First-principles data

r2SCAN+rVV10 gives Sr3P2O8(0001) with a Rh(111) overlayer (remark: this method failed a lab check: work of separation) a work of separation of 0.717 J/m².
r2SCAN+rVV10 gives Pm-3m ScRh3(110) on Cmce Ga(001) a work of separation of 4.42 J/m², a shortest distance across of 2.41 Å and a contact potential of 0.240 eV.
r2SCAN+rVV10 predicts that Sr3P2O8(0001) with a TaB2(0001) overlayer (remark: this method failed a lab check: work of separation) has a work of separation of 0.54 J/m².
r2SCAN+rVV10 gives a Nb(110)/TiSi-terminated Mn5Si3-type Ti5Si3(10−11) stack a work of separation of 3.94 J/m², a work of adhesion (at most twice the metal's surface energy) of 3.94 J/m², a contact angle of 54 degrees and a spacing of 1.71 Å.